Simulation summary

Formula  Symmetry  System  Theory  Remark  Result  experiment
MgZnSe₂  Pmn2₁, no. 31  Li incorporated on the Zn sublattice (Li_Zn), in the growth that favours it most  r2SCAN+rVV10 with HSE06 band edges  further charges may be stable  formation energy with Fermi level at valence band top (charge +1) 1.59 eV; formation energy with Fermi level at valence band top (charge 0) 1.02 eV; formation energy with Fermi level at valence band top (charge -1) 1.61 eV  -
GaN  P4₂/mnm, no. 136  -  PET-OMAD-S (machine-learned potential)  -  mean lattice thermal conductivity at 300 K 129.2 W/(m K); lattice thermal conductivity across the c axis at 300 K 116.1 W/(m K); lattice thermal conductivity along the c axis at 300 K 155.5 W/(m K); mean lattice thermal conductivity at 300 K with a single isotope of each element 139.4 W/(m K)  GaN (P63mc): thermal conductivity = 2 W/(cm K) (single crystal, 1e+18 carriers per cm³, in the basal plane, 298 K, n-type, laser flash), thermal conductivity = 2 W/(cm K) (single crystal, 1e+18 carriers per cm³, along c, 298 K, n-type, laser flash); GaN (wurtzite, P63mc): thermal conductivity = 2.2 W/(cm K) (300 K)
HfMo₂Fe₉  R-3m, no. 166  -  r2SCAN  -  bulk modulus 184 GPa  -
Co4P4Se3S  R3  -  PBEsol  doubtful  mean electronic relative permittivity 23.06; long-wavelength refractive index (mean over directions) 4.802  -